Computed values

CaRh$_{6}$SiSn$_{3}$ (P-6m2)
functional: r²SCAN
energy above hull: 0.0 meV/atom
cohesive energy: 5.12 eV/atom
states at Fermi level: 0.52 per eV per atom
unenhanced Sommerfeld coefficient: 13.4 mJ/(mol K²)
density: 9.18 g/cm³
formation energy with spin-orbit coupling: -0.648 eV/atom

Fe$_{2}$Gd$_{2}$I (P6$_{3}$/mmc)
functional: r²SCAN
energy above hull: 13 meV/atom
cohesive energy: 4.17 eV/atom
states at Fermi level: 0.68 per eV per atom
unenhanced Sommerfeld coefficient: 8.00 mJ/(mol K²)
density: 7.42 g/cm³
formation energy with spin-orbit coupling: -0.445 eV/atom

AlBaSn (P-6m2)
functional: r²SCAN
energy above hull: 15 meV/atom
cohesive energy: 3.53 eV/atom
states at Fermi level: 0.45 per eV per atom
unenhanced Sommerfeld coefficient: 3.15 mJ/(mol K²)
density: 4.81 g/cm³
formation energy with spin-orbit coupling: -0.563 eV/atom

Au$_{3}$BaLa (Cmcm)
functional: r²SCAN
energy above hull: 1 meV/atom
cohesive energy: 4.10 eV/atom
states at Fermi level: 0.52 per eV per atom
unenhanced Sommerfeld coefficient: 6.15 mJ/(mol K²)
density: 10.16 g/cm³
formation energy with spin-orbit coupling: -0.854 eV/atom

BaAu2Sn2 (I4/mmm)
functional: r²SCAN
energy above hull: 46 meV/atom
cohesive energy: 3.68 eV/atom
states at Fermi level: 0.41 per eV per atom
unenhanced Sommerfeld coefficient: 4.85 mJ/(mol K²)
density: 9.63 g/cm³
formation energy with spin-orbit coupling: -0.604 eV/atom

Mg2Pd8Sb (C2/m)
functional: r²SCAN
energy above hull: 25 meV/atom
cohesive energy: 3.99 eV/atom
states at Fermi level: 0.36 per eV per atom
unenhanced Sommerfeld coefficient: 9.3 mJ/(mol K²)
density: 9.85 g/cm³
formation energy with spin-orbit coupling: -0.464 eV/atom

Sr4Ga3Ge (Pmm2)
functional: r²SCAN
energy above hull: 39 meV/atom
cohesive energy: 3.00 eV/atom
states at Fermi level: 0.70 per eV per atom
unenhanced Sommerfeld coefficient: 13.12 mJ/(mol K²)
density: 4.29 g/cm³

AgCa$_{2}$Ga$_{3}$Pd$_{4}$ (P-4m2)
functional: r²SCAN
energy above hull: 59 meV/atom
cohesive energy: 3.87 eV/atom
states at Fermi level: 0.37 per eV per atom
unenhanced Sommerfeld coefficient: 8.6 mJ/(mol K²)
density: 7.21 g/cm³

ScRhIrAl (F-43m)
functional: r²SCAN
energy above hull: 13 meV/atom
cohesive energy: 6.18 eV/atom
states at Fermi level: 0.09 per eV per atom
unenhanced Sommerfeld coefficient: 0.84 mJ/(mol K²)
density: 10.26 g/cm³
formation energy with spin-orbit coupling: -1.118 eV/atom

CSeY$_{4}$ (C2/c)
functional: r²SCAN
energy above hull: 76 meV/atom
cohesive energy: 5.30 eV/atom
states at Fermi level: 0.55 per eV per atom
unenhanced Sommerfeld coefficient: 7.68 mJ/(mol K²)
density: 4.80 g/cm³

Ge$_{2}$La$_{3}$Pd$_{4}$Si$_{2}$ (Immm)
functional: r²SCAN
energy above hull: 35 meV/atom
cohesive energy: 5.07 eV/atom
states at Fermi level: 0.67 per eV per atom
unenhanced Sommerfeld coefficient: 17.4 mJ/(mol K²)
density: 7.49 g/cm³

MnRu$_{4}$Zr$_{3}$ (P4/mmm)
functional: r²SCAN
energy above hull: 27 meV/atom
cohesive energy: 6.23 eV/atom
states at Fermi level: 0.41 per eV per atom
unenhanced Sommerfeld coefficient: 7.76 mJ/(mol K²)
density: 9.23 g/cm³

BaBiNSr$_{2}$ (P4/mmm)
functional: r²SCAN+rVV10
energy above hull: 45 meV/atom
cohesive energy: 3.75 eV/atom
states at Fermi level: 0.016 per eV per atom
unenhanced Sommerfeld coefficient: 0.20 mJ/(mol K²)
density: 5.92 g/cm³
formation energy with spin-orbit coupling: -1.044 eV/atom

NbCuAl (Amm2)
functional: r²SCAN
energy above hull: 35 meV/atom
cohesive energy: 4.97 eV/atom
states at Fermi level: 0.46 per eV per atom
unenhanced Sommerfeld coefficient: 3.27 mJ/(mol K²)
density: 6.98 g/cm³

DyTc$_{2}$ (P6$_{3}$/mmc)
functional: r²SCAN
energy above hull: 0.0 meV/atom
states at Fermi level: 1.12 per eV per atom
unenhanced Sommerfeld coefficient: 7.92 mJ/(mol K²)
density: 10.9 g/cm³

Al$_{2}$Ni$_{9}$Zr (P4/mmm)
functional: r²SCAN
energy above hull: 11 meV/atom
cohesive energy: 4.98 eV/atom
states at Fermi level: 0.59 per eV per atom
unenhanced Sommerfeld coefficient: 16.6 mJ/(mol K²)
density: 8.05 g/cm³

Ni$_{6}$ZnZr$_{2}$ (C2/m)
functional: r²SCAN
energy above hull: 30 meV/atom
cohesive energy: 4.93 eV/atom
states at Fermi level: 0.61 per eV per atom
unenhanced Sommerfeld coefficient: 12.96 mJ/(mol K²)
density: 8.53 g/cm³

GaNiSb (F-43m)
functional: r²SCAN
energy above hull: 80 meV/atom
cohesive energy: 3.57 eV/atom
states at Fermi level: 0.34 per eV per atom
unenhanced Sommerfeld coefficient: 2.37 mJ/(mol K²)
density: 7.85 g/cm³
formation energy with spin-orbit coupling: -0.225 eV/atom

Ru$_{6}$TiV$_{5}$ (Immm)
functional: r²SCAN
energy above hull: 25 meV/atom
cohesive energy: 5.87 eV/atom
states at Fermi level: 0.86 per eV per atom
unenhanced Sommerfeld coefficient: 24.2 mJ/(mol K²)
density: 9.26 g/cm³

HPSrTc (P4/nmm)
functional: r²SCAN
energy above hull: 0.0 meV/atom
cohesive energy: 4.25 eV/atom
states at Fermi level: 0.42 per eV per atom
unenhanced Sommerfeld coefficient: 3.92 mJ/(mol K²)
density: 5.20 g/cm³

BiAsSe (Pnma)
functional: r²SCAN+rVV10
energy above hull: 62 meV/atom
cohesive energy: 2.96 eV/atom
states at Fermi level: 0.019 per eV per atom
unenhanced Sommerfeld coefficient: 0.15 mJ/(mol K²)
density: 7.60 g/cm³
formation energy with spin-orbit coupling: -0.136 eV/atom

CuPd$_{5}$Ti$_{4}$ (P4/mmm)
functional: r²SCAN
energy above hull: 83 meV/atom
cohesive energy: 4.79 eV/atom
states at Fermi level: 0.58 per eV per atom
unenhanced Sommerfeld coefficient: 13.7 mJ/(mol K²)
density: 8.59 g/cm³

CaGa$_{2}$IrPt (P4/nmm)
functional: r²SCAN
energy above hull: 0.0 meV/atom
cohesive energy: 4.94 eV/atom
states at Fermi level: 0.37 per eV per atom
unenhanced Sommerfeld coefficient: 4.35 mJ/(mol K²)
density: 10.18 g/cm³
formation energy with spin-orbit coupling: -0.806 eV/atom

AcAg2Ge2 (I4/mmm)
functional: r²SCAN
energy above hull: 0.0 meV/atom
cohesive energy: 3.89 eV/atom
states at Fermi level: 0.25 per eV per atom
unenhanced Sommerfeld coefficient: 3.00 mJ/(mol K²)
density: 8.86 g/cm³
formation energy with spin-orbit coupling: -0.486 eV/atom